formula  symmetry  method  net spin moment [μB per atom]
tetragonal NiGaAlO4  P4_122, #91  r2SCAN  0.0
K3CeNp2Se6  C2/m  r2SCAN+rVV10  0.8
Cu2WO4  I41/a  r2SCAN+U  0.0
tetragonal ScZrTaOs3  P4mm, #99  r2SCAN  0.0